Simulation summary

Compound & Symmetry & System & Functional & Result \\
\hline
ZnTi$_5$ & P$\bar{6}$m2 & - & PBEsol & elastic constant C33 203.1 GPa; elastic constant C44 10.83 GPa; Drude plasma energy (mean over directions) 3.352 eV; Drude plasma energy (in the basal plane) 3.730 eV; Drude plasma energy (along c) 2.425 eV; resistivity times mean free path, ρλ (mean over directions) 14.34 10⁻¹⁶ Ω m² \\
K$_6$Te$_2$Se & Immm & - & r2SCAN+rVV10 & electrons per atom (filled shells, Se 4p) 5.4; band centre from the valence band top (filled shells, Se 4p) -0.32 eV \\
Fe3SnGe & R-3m & (0001) surface, ending in half a plane of Sn over Fe3Ge & r2SCAN & surface energy 1.14 J/m2 \\
CuNiP2O7 & C2 & at 300 K & r2SCAN+U & lattice thermal conductivity within one 100 nm grain (a) 1.3 W/(m K); lattice thermal conductivity within one 100 nm grain (b) 1.6 W/(m K); lattice thermal conductivity within one 100 nm grain (c) 1.6 W/(m K) \\